Simulation summary

Compound & Space group & Theory & Remark & Result \\
\hline
AgPdZr & P6$_3$/mmc & r²SCAN & - & reflectance at 450 nm 37 %; reflectance at 550 nm 44 %; reflectance at 633 nm 52 %; reflectance at 650 nm 55 % \\
CaCl$_8$Na$_2$U & P2/m & r2SCAN+U & - & opposite-spin valence band edge below the VBM 0.51 eV; opposite-spin conduction band edge above the CBM 0.93 eV \\
Bi$_2$CaTe$_4$ & R-3m & r2SCAN and r2SCAN+rVV10 & - & high-frequency dielectric constant 13.9; ionic dielectric constant 22.8; refractive index n 3.73; double refraction 0.650; sub-bandgap reflectance 0.333; electronic part of the polarisability (α$_{el}$) 46.7 Å³ per formula unit \\
α-Ga(111) on top of triclinic In$_4$Sn$_3$O$_{12}$(100) & - & r2SCAN+rVV10 with HSE06 band edges & this method failed a lab check: a barrier's change between two metals on one substrate & E$_c$ − E$_F$ at the interface -0.604 eV; E$_F$ − E$_v$ at the interface 3.38 eV \\